With DFT (LDA), we obtain for TiMo2 in P-3m1, No. 164 a unit cell volume of 45.01 Å³ and a number of formula units Z of 1.
Calculations on LaYO3 in Imma with DFT (PBEsol) yield a unit cell volume (Z = 4) of 302.6 Å³.
Calculations on tetragonal copper cadmium germanium selenide with DFT (r2SCAN) yield a unit cell volume (16 atoms) of 369.9 Å³.
With DFT (r2SCAN), we obtain for ZrTaC2 in P4/mmm, No. 123 a unit cell volume (Z = 1) of 47.90 Å³.